First-principles data

Formula	Space group	Theory	Formation energy [eV per atom]	observed
monoclinic Hf2WO7	P21	r2SCAN+rVV10	-3.22	-
monoclinic Ni3Pa(BO3)4	C2	r2SCAN+U	-2.32	-
monoclinic HfZrTiNi4P4	Pm	r²SCAN	-1.04	-
tetragonal Nb5Te4	I4/m	r2SCAN+rVV10	-0.46	-
orthorhombic CrFeB2	Amm2	r²SCAN	-0.35	-
orthorhombic LiFeO2 (lithium iron dioxide)	Cmc21	HSE	-1.89	LiFeO2 (cubic, Fm-3m): formation enthalpy = -769 kJ/mol (298 K)
monoclinic Li3ScPu2Te6	C2/m	r2SCAN+rVV10	-1.33	-
orthorhombic Sc3Ni2Ge3	Cmcm	r²SCAN	-0.86	-
Y2CuP2O	C2/m	r²SCAN	-1.92	-
orthorhombic Fe5RhIr6	Cmmm	r²SCAN	-0.14	-
tetragonal ScV2Al4	I4/mmm	r²SCAN	-0.44	-
orthorhombic BaVN3	Cmcm	r²SCAN	-0.99	-